crystal  symmetry  system  method  work function [eV]
RhLaSi(111) slab  P213  terminated by half a plane of La over Si  r2SCAN meta-GGA  3.81
AlInPd2(110) slab  Fm-3m  -  r2SCAN meta-GGA  4.66
ZnNi2Tb2(001) slab  Immm  terminated by Tb over Ni2Zn  r2SCAN meta-GGA  2.59
Zn4Ru(110) slab  I4/m  4.4-Å-thick slab  rev-vdW-DF2  3.55
V5Ge(100) slab  Cmmm  6.2-Å-thick slab  BLYP  3.98
Al2GaC(10-11) slab  P63/mmc  terminated by Al over C  r2SCAN meta-GGA  3.92
Ir4Co(110) slab  I4/m  terminated by half a plane of Co over Ir  r2SCAN meta-GGA  4.69
NaTl-type ZnLi(111) slab  -  terminated by Li over Zn  r2SCAN meta-GGA  2.88